| formula | space group | functional | result | lab value |
|---|---|---|---|---|
| CaPtAl9 | P63/mmc | r2SCAN | energy above hull 49 meV/atom; cohesive energy 4.00 eV/atom; states at Fermi level 0.29 per eV per atom; unenhanced Sommerfeld coefficient 7.5 mJ/(mol K²); density 3.92 g/cm³; formation energy with spin-orbit coupling -0.351 eV/atom | - |
| quadruple perovskite Cr4Cu3CaO12 | - | r2SCAN+U | energy above hull 20 meV/atom; states at Fermi level 0.55 per eV per atom; unenhanced Sommerfeld coefficient 26.0 mJ/(mol K²); density 5.52 g/cm³ | - |
| Pd3NiY2Ge4 | P-4m2 | r2SCAN | energy above hull 59 meV/atom; cohesive energy 4.82 eV/atom; states at Fermi level 0.55 per eV per atom; unenhanced Sommerfeld coefficient 12.9 mJ/(mol K²); density 7.90 g/cm³ | - |
| Ce3LiK4S8 | R-3m | r2SCAN+rVV10 | energy above hull 22 meV/atom; cohesive energy 4.58 eV/atom; states at Fermi level 0.88 per eV per atom; unenhanced Sommerfeld coefficient 33.3 mJ/(mol K²); density 3.32 g/cm³ | - |
| Au9MnMg2 | P4/mmm | r2SCAN | energy above hull 30 meV/atom; cohesive energy 3.44 eV/atom; states at Fermi level 0.31 per eV per atom; unenhanced Sommerfeld coefficient 8.8 mJ/(mol K²); density 15.05 g/cm³; formation energy with spin-orbit coupling -0.332 eV/atom | - |
| SnGa2AgSr | Imm2 | r2SCAN | energy above hull 29 meV/atom; cohesive energy 3.12 eV/atom; states at Fermi level 0.23 per eV per atom; unenhanced Sommerfeld coefficient 2.70 mJ/(mol K²); density 6.45 g/cm³; formation energy with spin-orbit coupling -0.402 eV/atom | - |
| RuHfC | P-62m | r2SCAN | energy above hull 385 meV/atom; cohesive energy 7.10 eV/atom; states at Fermi level 0.43 per eV per atom; unenhanced Sommerfeld coefficient 3.03 mJ/(mol K²); density 13.04 g/cm³; formation energy with spin-orbit coupling -0.338 eV/atom | - |
| TiCo2Sr3O9 | C2 | r2SCAN+U | energy above hull 50 meV/atom; states at Fermi level 0.09 per eV per atom; unenhanced Sommerfeld coefficient 3.1 mJ/(mol K²); density 5.46 g/cm³ | - |
| Ni14CoCr | Amm2 | r2SCAN | energy above hull 49 meV/atom; cohesive energy 4.54 eV/atom; states at Fermi level 1.13 per eV per atom; unenhanced Sommerfeld coefficient 42.7 mJ/(mol K²); density 9.04 g/cm³ | - |
| AgFeLa2N | P4/mmm | r2SCAN | energy above hull 71 meV/atom; cohesive energy 4.69 eV/atom; states at Fermi level 0.67 per eV per atom; unenhanced Sommerfeld coefficient 7.95 mJ/(mol K²); density 7.18 g/cm³ | - |
| Ta3Be2B4 | C2/m | r2SCAN | energy above hull 0.0 meV/atom; cohesive energy 6.99 eV/atom; states at Fermi level 0.17 per eV per atom; unenhanced Sommerfeld coefficient 3.51 mJ/(mol K²); density 11.64 g/cm³; formation energy with spin-orbit coupling -0.733 eV/atom | - |
| Ca2Si | P63/mmc | r2SCAN | energy above hull 54 meV/atom; cohesive energy 3.43 eV/atom; states at Fermi level 0.06 per eV per atom; unenhanced Sommerfeld coefficient 0.45 mJ/(mol K²); density 2.31 g/cm³ | Ca2Si (PbCl2 type, Pnma): density = 2.17 g/cm³ |
| 2H-NbSe2 | P63/mmc | r2SCAN+rVV10 | energy above hull 0.0 meV/atom; cohesive energy 5.07 eV/atom; states at Fermi level 0.33 per eV per atom; unenhanced Sommerfeld coefficient 2.37 mJ/(mol K²); density 6.22 g/cm³ | Sommerfeld coefficient = 20.49 mJ/(mol K²), density = 6.3 g/cm³ (2H) |
| Zn5Ag3Ca2 | P-4m2 | r2SCAN | energy above hull 60 meV/atom; cohesive energy 2.21 eV/atom; states at Fermi level 0.40 per eV per atom; unenhanced Sommerfeld coefficient 9.4 mJ/(mol K²); density 6.17 g/cm³ | - |
| Co2MoTa3 | Fmm2 | r2SCAN | energy above hull 85 meV/atom; cohesive energy 6.61 eV/atom; states at Fermi level 0.79 per eV per atom; unenhanced Sommerfeld coefficient 11.22 mJ/(mol K²); density 14.02 g/cm³; formation energy with spin-orbit coupling -0.130 eV/atom | - |
| La4Cu2N | C2/m | r2SCAN | energy above hull 34 meV/atom; cohesive energy 4.56 eV/atom; states at Fermi level 0.65 per eV per atom; unenhanced Sommerfeld coefficient 10.78 mJ/(mol K²); density 6.62 g/cm³ | - |
| PdMg3Y3Ge2 | P-62m | r2SCAN | energy above hull 0.0 meV/atom; cohesive energy 4.07 eV/atom; states at Fermi level 0.28 per eV per atom; unenhanced Sommerfeld coefficient 5.94 mJ/(mol K²); density 5.02 g/cm³ | - |
| YbCN3H3 | P63/m | r2SCAN | energy above hull 69 meV/atom; cohesive energy 4.46 eV/atom; states at Fermi level 0.22 per eV per atom; unenhanced Sommerfeld coefficient 4.16 mJ/(mol K²); density 4.74 g/cm³; formation energy with spin-orbit coupling -0.577 eV/atom | - |
| Fe14CrGe | Cmmm | r2SCAN | energy above hull 41 meV/atom; cohesive energy 4.54 eV/atom; states at Fermi level 0.62 per eV per atom; unenhanced Sommerfeld coefficient 23.5 mJ/(mol K²); density 7.89 g/cm³ | - |
| HfFeCo | Imma | r2SCAN | energy above hull 49 meV/atom; cohesive energy 5.52 eV/atom; states at Fermi level 0.62 per eV per atom; unenhanced Sommerfeld coefficient 4.38 mJ/(mol K²); density 11.54 g/cm³; formation energy with spin-orbit coupling -0.273 eV/atom | - |
| ZnAgCaGe2 | I-4m2 | r2SCAN | energy above hull 7 meV/atom; cohesive energy 3.20 eV/atom; states at Fermi level 0.19 per eV per atom; unenhanced Sommerfeld coefficient 2.25 mJ/(mol K²); density 6.03 g/cm³ | - |
| delta-Ga | - | r2SCAN | energy above hull 92 meV/atom; cohesive energy 2.75 eV/atom; states at Fermi level 0.34 per eV per atom; unenhanced Sommerfeld coefficient 0.80 mJ/(mol K²); density 6.37 g/cm³ | density = 6.21 g/cm³ (δ, 253.75 K, at the melting point); Ga (Cmce): cohesive energy = 272 kJ/mol; Ga (phase not stated): Sommerfeld coefficient = 0.6 mJ/(mol K²) (normal state, superconductivity quenched by magnetic field below Tc, low-temperature calorimetry) |
| L21 PbMnRh2 | - | r2SCAN | energy above hull 4 meV/atom; cohesive energy 4.52 eV/atom; states at Fermi level 0.32 per eV per atom; unenhanced Sommerfeld coefficient 3.00 mJ/(mol K²); density 12.1 g/cm³; formation energy with spin-orbit coupling -0.267 eV/atom | - |
| Al2Ir3Sr | P6/mmm | r2SCAN | energy above hull 106 meV/atom; cohesive energy 5.76 eV/atom; states at Fermi level 0.54 per eV per atom; unenhanced Sommerfeld coefficient 7.68 mJ/(mol K²); density 11.28 g/cm³; formation energy with spin-orbit coupling -0.691 eV/atom | - |
| BaSiAs3 | P1 | r2SCAN+rVV10 | energy above hull 101 meV/atom; cohesive energy 3.82 eV/atom; states at Fermi level 0.18 per eV per atom; unenhanced Sommerfeld coefficient 2.15 mJ/(mol K²); density 4.72 g/cm³ | - |
| Ir6ZrY5 | Immm | r2SCAN | energy above hull 21 meV/atom; cohesive energy 6.62 eV/atom; states at Fermi level 0.37 per eV per atom; unenhanced Sommerfeld coefficient 10.3 mJ/(mol K²); density 11.94 g/cm³; formation energy with spin-orbit coupling -0.849 eV/atom | - |
| Ga2IrMg | Cmcm | r2SCAN | energy above hull 63 meV/atom; cohesive energy 4.11 eV/atom; states at Fermi level 0.29 per eV per atom; unenhanced Sommerfeld coefficient 2.76 mJ/(mol K²); density 8.84 g/cm³; formation energy with spin-orbit coupling -0.476 eV/atom | - |
| SnHf4Sb7 | Pm | r2SCAN | energy above hull 12 meV/atom; cohesive energy 4.33 eV/atom; states at Fermi level 0.27 per eV per atom; unenhanced Sommerfeld coefficient 7.7 mJ/(mol K²); density 9.81 g/cm³; formation energy with spin-orbit coupling -0.448 eV/atom | - |
| Bi4InBa2 | I4/mmm | r2SCAN+rVV10 | energy above hull 105 meV/atom; cohesive energy 3.08 eV/atom; states at Fermi level 0.41 per eV per atom; unenhanced Sommerfeld coefficient 6.79 mJ/(mol K²); density 7.99 g/cm³; formation energy with spin-orbit coupling -0.641 eV/atom | - |
| SnPd14Cr | P4/mmm | r2SCAN | energy above hull 16 meV/atom; cohesive energy 4.17 eV/atom; states at Fermi level 1.26 per eV per atom; unenhanced Sommerfeld coefficient 47.5 mJ/(mol K²); density 11.38 g/cm³; formation energy with spin-orbit coupling -0.163 eV/atom | - |
| AgPd6Se8 | R-3 | r2SCAN | energy above hull 106 meV/atom; cohesive energy 3.42 eV/atom; states at Fermi level 0.51 per eV per atom; unenhanced Sommerfeld coefficient 17.8 mJ/(mol K²); density 7.29 g/cm³ | - |
| SnSc4C2As | P-6m2 | r2SCAN | energy above hull 73 meV/atom; cohesive energy 5.57 eV/atom; states at Fermi level 0.20 per eV per atom; unenhanced Sommerfeld coefficient 3.76 mJ/(mol K²); density 4.77 g/cm³; formation energy with spin-orbit coupling -0.887 eV/atom | - |